DFT results

When the Cl_O defect in Mo2ZnO7 (P21) (site 2a at 0.25 0.79 0.41) is calculated with r²SCAN with HSE06 band edges, the transition level above valence band (+1/0) is 3.37 eV, the transition level below conduction band (+1/0) is 1.49 eV, the transition level above valence band (0/-1) is 4.50 eV and the transition level below conduction band (0/-1) is 0.35 eV.
We ran r²SCAN+rVV10 with HSE06 band edges on the P_Se defect in CsAs2Se3 (Pnma) (site 8d at 0.14 0.01 0.85) and found that its transition level above valence band (+3/+1) is 0.33 eV, its transition level below conduction band (+3/+1) is 1.75 eV, its transition level above valence band (0/-1) is 0.87 eV and its transition level below conduction band (0/-1) is 1.21 eV.
When the V_Mg defect in Mg2AsN3 (Cmc21) is calculated with DFT-HSE06 (remark: further charges may be stable), the transition level above valence band (0/-2) is 1.87 eV and the transition level below conduction band (0/-2) is 2.24 eV.
We ran DFT-HSE06 on the V_S defect in InZn2AgS4 (I-42m) and found that its transition level above valence band (+2/0) is 0.89 eV and its transition level below conduction band (+2/0) is 1.28 eV.